DFT results

Task: estimate the r²SCAN+U result for F₈Fe₄Li₂O₃ (space group P-1).
Answer: volume of the unit cell (17 atoms) 196.4 Å³

Task: estimate the r²SCAN result for Ge₃LiSr₂ (space group Fmmm).
Answer: volume of the unit cell (Z = 8) 1199 Å³

Q: What does PET-OMat-S (machine-learned potential) give for PbCrO3 (space group Pm-3m) (remark: not the ground state)?
A: The volume of the unit cell (5 atoms) is 59.54 Å³ and the volume per atom is 11.91 Å³.

Q: What does r²SCAN give for Ge₂NaZn₂ (space group I4/mmm)?
A: The volume of the unit cell is 188.2 Å³, the number of atoms in the cell is 10 and the volume per atom is 18.82 Å³.